DFT results

formula & symmetry & method & calculated band gap with spin-orbit coupling [eV] \\
\hline
orthorhombic NbAsTe & Immm & r2SCAN & 0.00 \\
NiSbP & P21/c & r2SCAN & 0.00 \\
rhombohedral Ir3Al4 & R-3m & r2SCAN & 0.00 \\
tetragonal Hf2TiP2 & P4/mbm & r2SCAN & 0.00 \\